At the r2SCAN level, Ti4Nb4Pt [Fmmm] shows a N(EF) of 1.00 per eV per atom.
According to r2SCAN, Y6Co2Pd [Immm] has a N(EF) of 0.90 per eV per atom.
According to r2SCAN+rVV10, Cs2RbTl2Br7 [I4/mmm] has a N(EF) of 0.19 per eV per atom.
According to r2SCAN, Zr3Au5 [P4/mmm] has a N(EF) of 0.47 per eV per atom.
According to r2SCAN, LaAuAl4Ge2 [R-3m] has a N(EF) of 0.20 per eV per atom.
According to r2SCAN, Pd2NiGa [Fmmm] has a N(EF) of 0.54 per eV per atom.
According to r2SCAN, VIr3 [Pmmn] has a N(EF) of 0.58 per eV per atom.
According to r2SCAN, Sc4IrAl12 [Im-3m] has a N(EF) of 0.31 per eV per atom.